First-principles data

When Co5Ga3 (space group Cmmm) is calculated with PBEsol+DMFT, the largest screened d-shell local moment in the paramagnetic phase is 1.710 μB, the largest instantaneous d-shell moment m_inst is 1.914 μB and the quasiparticle mass renormalization is 3.098.
We ran r2SCAN meta-GGA on CuAu3Zn8 (space group Fmmm) and found that its unscreened free-carrier plasma energy ħω_p is 7.55 eV, its minimum principal-axis bare plasma energy ħω_p,min is 6.66 eV, its lowest plasmon energy is 10.45 eV, its plasmonic figure of merit −ε′/ε″ at 633 nm is 1.3, its fraction of incident sunlight absorbed by an opaque specimen is 19 % and its luminous transmittance T_lum for a 10 nm thin film is 27 %.
We ran r2SCAN meta-GGA on Pd5Sb2Te2 (space group C2/m) and found that its computed electronic band gap E_g with SOC included is 0.00 eV.
When PbSnO3/LaScO3 on KTaO3(001) is calculated with a dielectric-dependent hybrid + SOC (remark: this method failed a lab check: barrier for electrons), the ΔE_c (LaScO3 relative to PbSnO3) is 2.633 eV.
When Au2In7Sr3 (space group R-3m) is calculated with r2SCAN meta-GGA, the plasma frequency ω_p is 4.90 eV, the v_F,rms is 7.48 ×10⁵ m/s, the electrical resistivity times electron MFP is 16.5 ×10⁻¹⁶ Ω m², the plasma frequency along the direction where it is lowest is 4.14 eV, the maximum plasma frequency is 5.23 eV and the electrical resistivity times electron mean free path (ρ·λ) for transport along the best axis is 14.6 ×10⁻¹⁶ Ω m².
When electrons as charge carriers in AsGa is calculated with HSE06 + SOC, the peak thermoelectric power factor per relaxation time at 300 K for a thermopower magnitude of 100 μV/K or more is 0.98 ×10¹⁰ W/(m K² s).
We ran r2SCAN meta-GGA on Au4Mn2Pt (space group C2/m) and found that its ΔE_f is -0.3 eV/atom.
When Zr4TiN5 (space group I4/m) is calculated with r2SCAN meta-GGA, the lowest plasma energy ħω_p over all polarisations is 7.31 eV, the ratio of the two largest principal plasma energies (smaller/larger) is 0.91, the solar absorptance α_s (flat surface) is 17 %, the luminous transmittance in daylight (10 nm film) is 65 %, the plasmonic figure of merit −ε′/ε″ at 633 nm is 4.55 and the R(633 nm) is 89 %.
When VPdAu (space group I4mm) is calculated with r2SCAN meta-GGA, the reflection dip wavelength λ_dip is 570 nm and the reflectance at the dip minimum is 52 %.
We ran r2SCAN meta-GGA on BaO3Pd2 (space group I41/amd) and found that its effective hole mass parallel to the ab plane is 2.0 m₀ and its hole effective mass along the c axis is 5.3 m₀.
When CsF6HfTl (space group P312) is calculated with r2SCAN meta-GGA, the energy above the ground-state hull is 47 meV atom⁻¹, the crystal binding energy relative to isolated atoms is 5.00 eV/atom, the density is 4.91 g/cm^3 and the formation energy with SOC is -3.376 eV/atom.
When NaO7V3 (space group C2) is calculated with r2SCAN+U, the m_e* along b is 1.9 m₀, the effective electron mass at 7° to the a direction is 3.0 m₀ and the electron effective mass m_e* at 7° from the (001) normal is 5.0 m₀.
We ran r2SCAN meta-GGA on AgCuLaZn3 (space group P-6m2) and found that its volume per atom is 18 Å^3/atom.
When Co3NiO8 (space group R-3m) is calculated with r2SCAN+U+rVV10, the shear modulus is 46.9 GPa, the Young's modulus is 118 GPa, the Poisson's ratio is 0.26, the density is 5.10 g/cm^3, the incompressibility K is 47.9 GPa and the elastic anisotropy index Aᵁ is 13.
We ran r2SCAN meta-GGA on Ti8C3O3N (space group R-3m) and found that its absorption cross section per unit volume of a small sphere in water from 400 to 700 nm is 28 μm²/μm³ and its absorption cross section per unit volume of a small sphere in water from 700 to 1350 nm is 5.3 μm²/μm³.
When Pd12AuB4 (space group Im-3) is calculated with r2SCAN meta-GGA, the CIE 1976 lightness is 80, the CIE 1976 a* coordinate is -3, the colour coordinate b* is 10 and the CIELAB chroma is 10.